Crystal  Symmetry  Functional  Result
monoclinic AcCoF₆  C2/m  r2SCAN+U  volume of the conventional unit cell (16 atoms) 206.7 Å³; volume per atom 12.92 Å³
cubic CeNi₄Cd  F4̄3m  r2SCAN  volume of the conventional unit cell (24 atoms) 343.9 Å³
K2NiF4-type K₂CoF₄  I4/mmm  r2SCAN  volume of the conventional unit cell (14 atoms) 213.1 Å³
fcc Ta  -  r2SCAN  volume of the conventional unit cell 74.74 Å³; number of atoms in the cell 4; volume per atom 18.68 Å³
Sr8Al12O21Te2  Cm  r2SCAN  volume of the conventional unit cell (86 atoms) 1603 Å³
monoclinic Sb₆S₂Se₂Te₅  C2/m  r2SCAN+D3(BJ)  volume of the conventional unit cell 900.0 Å³; number of formula units Z 2; volume per atom 30.00 Å³
orthorhombic LaTiO₃  Pnma  r2SCANh  volume of the conventional unit cell (20 atoms) 249.2 Å³
hexagonal HfZr  P6̄m2  PET-MAD-S 1.6 (machine-learned potential)  volume of the conventional unit cell 46.08 Å³; number of formula units Z 1
orthorhombic FrLa₂AgS₄  Cmcm  r2SCAN+rVV10  volume of the conventional unit cell 912.6 Å³; number of formula units Z 4
orthorhombic Ga₄S₄TeSe  Imm2  PET-OMAD-S+D3(BJ) (machine-learned potential)  volume of the conventional unit cell 466.3 Å³; number of atoms in the cell 20
hexagonal TaHg₃  P6̄m2  LDA  volume of the conventional unit cell 76.85 Å³; number of atoms in the cell 4; volume per atom 19.21 Å³
SrGa2Po4  I422  r2SCAN  volume of the conventional unit cell (Z = 2) 504.5 Å³; volume per atom 36.04 Å³
rhombohedral MgCdS₂  R3m  SevenNet-0+D3(BJ) (machine-learned potential)  volume of the conventional unit cell (hexagonal axes) 284.3 Å³; number of formula units Z 3; volume per atom 23.69 Å³
Ba5PdCd2  Fmmm  r2SCAN  volume of the conventional unit cell (64 atoms) 2691 Å³
cubic AcB₆  Pm3̄m  PBEsol  volume of the conventional unit cell 72.94 Å³; number of formula units Z 1
rhombohedral MgCdZn₅Se₇  R3m  PBEsol+U  volume of the conventional unit cell (hexagonal axes, Z = 3) 970.8 Å³
tetragonal La₃SiN  P4/mbm  r2SCAN+rVV10  volume of the conventional unit cell (10 atoms) 249.1 Å³; volume per atom 24.91 Å³
Tl2HgSnTe4  I-42m  r2SCAN+rVV10  volume of the conventional unit cell (16 atoms) 520.8 Å³
cubic Be₃Mn₃S₂O₁₂  Ia3̄d  r2SCAN+U  volume of the conventional unit cell 1373 Å³; number of formula units Z 8
Sc3Cu  Pm-3m  PBEsol  volume of the conventional unit cell (4 atoms) 78.24 Å³
hexagonal BaSrHf₂S₆  P6̄m2  PBEsol  volume of the conventional unit cell (10 atoms) 237.0 Å³
cubic AgTcO₃  F4̄3m  r2SCAN  volume of the conventional unit cell 1050 Å³; number of atoms in the cell 80
SrCaZrTiO6  P-421m  LDA  volume of the conventional unit cell (20 atoms) 239.6 Å³
cubic Cu₂Sn₃Pb  Pn3̄m  HISS  volume of the conventional unit cell 274.7 Å³; number of atoms in the cell 12
trigonal SrZnBiH  P3m1  r2SCAN  volume of the conventional unit cell (4 atoms) 90.16 Å³; volume per atom 22.54 Å³
SnSi3O8  P-4m2  SevenNet-0 (machine-learned potential)  volume of the conventional unit cell (12 atoms) 237.9 Å³
monoclinic ZrS₂  P2₁/m  r2SCAN+rVV10  volume of the conventional unit cell (Z = 2) 121.6 Å³
B2 AuMg  -  PBEsol  volume of the conventional unit cell 34.54 Å³; number of atoms in the cell 2; volume per atom 17.27 Å³
RbIF  I4/mmm  LDA  volume of the conventional unit cell (12 atoms) 335.8 Å³; volume per atom 27.98 Å³
orthorhombic Ga₃B₂P₅  Imm2  r2SCAN  volume of the conventional unit cell (20 atoms) 328.8 Å³
triclinic CsTlCu₂Br₃Cl  P1  PET-OMAD-S (machine-learned potential)  volume of the conventional unit cell 260.3 Å³; number of formula units Z 1
tetragonal RuNi₃Al₄  P4/mmm  rMS-RPBEl  volume of the conventional unit cell 98.51 Å³; number of atoms in the cell 8